We ran r2SCAN+rVV10 on olivine-type Ca₂SiSe₄ and found that its slope of E_g versus pressure is 12.7 meV/GPa, its calculated hydrostatic deformation potential of the gap (dE_g/dlnV) is -0.49 eV, its calculated V(∂E_g^dir/∂V) is -0.46 eV and its bulk modulus is 38.9 GPa.
When VPd2Au (space group P4/mmm) is calculated with SevenNet-l3i5 (machine-learned potential), the minimum optical phonon frequency ω_min at the Γ point (imaginary modes negative) is 66.96 cm-1.